formula; space group; system; theory; result
ordered In0.2Al0.8N; I-4, No. 82; -; r²SCAN+rVV10; net magnetization 0.00 Bohr magnetons per atom
CuxAg1−xAlS2 (x = 0.375); I-42d, No. 122; random-alloy phase; DFT-r2SCAN; enthalpy of formation -0.92 eV/atom